Computed values

crystal & space group & system & method & remark & result \\
\hline
rhombohedral FeSc2O4(OH) & R3m & - & r²SCAN & - & net magnetic moment 0.0 μB/atom \\
trigonal BaCa2MgSi2O8 & P-3 & - & r²SCAN & - & bulk modulus 114 GPa \\
Zn2(BF4)As & P212121 & - & r²SCAN & - & net magnetic moment 0.0 μB/atom \\
hexagonal HoGaO3 & P63cm & - & r²SCAN & 4f levels left out & theoretical band gap 3.7 eV \\
hexagonal TiB2 & - & at p = 7.5 GPa & GGA-PBE & - & density of states within about 0.2 eV of the Fermi level 0.127 states/eV per atom \\
GaAlPSb & Pmm2 & - & GGA-PBEsol & doubtful: the gap is so narrow that the bands may be inverted & mean electron effective mass 0.15 m_e \\
GaP–GaAs mixed crystal with 35% GaAs and Zn impurities at a density of 10^19.3 cm⁻³ (growth conditions: 1000 °C, anion share 0.45) & - & - & r2SCAN & in holes, at the solubility limit & log10 of the doping limit per cm³ 20.49 \\
BaCu2S2 & I4/mmm & - & r2SCAN+rVV10 & - & formation energy -1.1 eV/atom \\